Q: What does r2SCAN+D4 give for Hg substituting for Cu in stannite Cu2ZnSiTe4 [I-42m] (25% Hg)?
A: The calculated E_gap (HOMO-LUMO) is 0.000 eV.

Q: What does r2SCAN shifted to the HSE06 gap give for Cu2ZnIn2S5 [Cm]?
A: The refractive index n_b at 589 nm is 2.65, the refractive index at 589 nm in a direction 46° from the a axis is 2.80 and the RI at 589 nm (31° from the c axis) is 2.83.